First-principles data

tetragonal LaBiOS2, interstitial H by a hydrogen-like model (on r2SCAN+rVV10's band mass) (remark: a hydrogen-like estimate) → distance of the deepest charge transition level from the closer band edge 0.00 eV, donor ionization energy 0.00 eV